Calculated properties

Within r2SCAN, Rb3Li2PdF9 (P-3m1) is found to have an average QTAIM atomic volume of Rb of 23.5 Å3, an average QTAIM atomic volume of Li of 3.4 Å3, an average QTAIM atomic volume of Pd of 10.2 Å3 and an average QTAIM atomic volume of F of 15.3 Å3.
The (11-20) surface of Hg2Zn2S3Te (P3m1) (6.1 Å film) was studied in r2SCAN, where its surface electron affinity equals 3.99 eV.
Within r2SCAN, LaScS3 (Pnma, no. 62) is found to have an electron density-of-states effective mass of 0.54 m_e, an effective density of states in the conduction band at 300 K of 1e+19 per cm³, an energy of the next conduction band above the lowest one of 0.42 eV, a hole effective mass of 0.58 m_e, a hole DOS mass mdh of 0.64 m_e and a VB effective density of states at 300 K of 1.3e+19 per cm³.
Within vdW-DF3-opt1, Ta3ZrW2 (P4/mmm) (+3% uniaxial strain along [001]) is found to have a min. optical phonon freq. at Γ (imag. as negative) of 60.94 cm⁻¹.